Mo-W compound Mo5W3 (space group P4/mmm, no. 123)
functional: DFT-r2SCAN
unit cell volume (8 atoms): 125.9 Å³

scandium oxide (Sc2O) (space group P63mc, no. 186)
functional: DFT-r2SCAN
unit cell volume: 93.43 Å³
number of atoms in the cell: 6

platinum cadmium aluminum silicide (Pt5Cd2AlSi7) (space group P3m1, no. 156)
functional: DFT-r2SCAN
unit cell volume: 260.7 Å³
number of atoms in the cell: 15

Hf-Ti-Ir-Pt compound HfTiIr2Pt4 (space group I4/mmm, no. 139)
functional: DFT-PBEsol
unit cell volume: 240.5 Å³
number of formula units Z: 2

Tl2GeF6 (space group R-3m)
functional: DFT-r2SCAN
unit cell volume (hexagonal axes, 81 atoms): 1355 Å³

BaIr (space group Pm-3m)
functional: DFT-PBE
unit cell volume (2 atoms): 53.62 Å³
volume per atom: 26.81 Å³

Heusler Ni2TiSn
functional: DFT-r2SCAN
unit cell volume: 223.2 Å³
number of formula units Z: 4
volume per atom: 13.95 Å³

RuNiAl2 (space group P4/mmm)
functional: DFT-r2SCAN
unit cell volume: 49.98 Å³
number of atoms in the cell: 4

Sb4SeS (space group P-3m1)
functional: optB88-vdW
unit cell volume: 345.2 Å³
number of formula units Z: 2

ScAlN2 (space group P3m1)
functional: MS0
unit cell volume: 99.86 Å³
number of formula units Z: 2

Sc-Pt-Zn compound ScPt2Zn (space group P4/mmm, no. 123)
functional: MS-PBEl
unit cell volume (4 atoms): 63.37 Å³

magnesium boride (Mg2B) (space group P-3m1, no. 164)
functional: DFT-PBEsol
unit cell volume (6 atoms): 94.45 Å³
volume per atom: 15.74 Å³

lanthanum scandium silicide (LaScSi4) (space group Pbam, no. 55)
functional: DFT-r2SCAN
unit cell volume: 469.0 Å³
number of atoms in the cell: 24
volume per atom: 19.54 Å³

Ca-Hg-In compound CaHgIn10 (space group P6/mmm, no. 191)
functional: DFT-r2SCAN
unit cell volume (12 atoms): 345.0 Å³
volume per atom: 28.75 Å³

copper zirconium telluride (Cu2ZrTe3) (space group P21/m, no. 11)
functional: vdW-DF3-opt2
unit cell volume (Z = 2): 303.2 Å³

K3AlH6 (space group P21/c)
functional: DFT-r2SCAN
unit cell volume: 303.2 Å³
number of formula units Z: 2

Cu2O (space group Pn-3m)
functional: DFT-PBE
unit cell volume: 79.29 Å³
number of atoms in the cell: 6
volume per atom: 13.22 Å³

C6H6N2OS2 (space group P21, no. 4)
functional: PBEsol+D3(BJ)
unit cell volume: 360.1 Å³
number of atoms in the cell: 34

GeSc2Se2Te2 (space group I-4m2)
functional: DFT-r2SCAN
unit cell volume: 367.0 Å³
number of formula units Z: 2
volume per atom: 26.21 Å³

potassium bismuth telluride (KBiTe2) (space group R-3m, no. 166)
functional: DFT-r2SCAN
unit cell volume (hexagonal axes, 12 atoms): 446.9 Å³
volume per atom: 37.24 Å³

InGa5N4As2 (space group Cm, no. 8)
functional: DFT-PBEsol
unit cell volume: 365.4 Å³
number of formula units Z: 2

Sc2SbS (space group R-3m, no. 166)
functional: DFT-HSE06
unit cell volume (hexagonal axes, 12 atoms): 252.8 Å³

cesium rhenium bromide (CsReBr6) (space group C2/c, no. 15)
functional: r2SCAN+rVV10
unit cell volume: 993.3 Å³
number of formula units Z: 4

wurtzite GaSb (space group P63mc, no. 186)
functional: PET-OMat-S+D3(BJ) (machine-learned potential)
unit cell volume (Z = 2): 115.3 Å³